Sr2HoNbO6 in P2_1/c
functional: r2SCAN
Nb–O nearest-neighbor distance: 2.00 Å
Ho–O nearest-neighbor distance: 2.23 Å
Sr–O nearest-neighbor distance: 2.51 Å

amorphous Fe70B24Co6
functional: r2SCAN
remark: a learned potential made the glass
specific heat capacity in the harmonic approximation at 500 K: 0.515 J/g·K
specific heat capacity in the harmonic approximation at 600 K: 0.526 J/g·K

Ni9Ge4B2 in I-42m
functional: r2SCAN
electric field gradient Vzz at Ge: 11.7 ×10²¹ V/m²
Ge-site field-gradient asymmetry parameter: 0.01
Ge NQCC (absolute value): 55.5 MHz
highest nuclear quadrupole resonance frequency of germanium: 9.25 MHz
electric field gradient Vzz at B: 0.76 ×10²¹ V/m²
B-site field-gradient asymmetry parameter: 0.15

NaGaNpO5 in C2/c
functional: r2SCAN+U
total magnetic moment per atom: 0.00 μ_B/atom

Ge7F16 in Cc
functional: HSE06
calculated direct band gap: 5.81 eV
calculated fundamental gap including spin–orbit effects: 5.78 eV

K2PdTe2 in C2/m, neutral hydrogen interstitial defect (H_i), supercell of 35 atoms
functional: r2SCAN
maximum host-atom displacement: 0.304 Å

Ni8RhTe8 in Fm-3m
functional: r2SCAN
formation energy per atom: -0.22 eV per atom

ilmenite-type ZnTiO3 in R-3, vanadium incorporated on the zinc sublattice, doped with 25% vanadium
functional: r2SCAN50
calculated HOMO-LUMO gap: 5.764 eV
net μ_spin per cell: 3 μB
max. atomic spin moment ms: 2.448 μB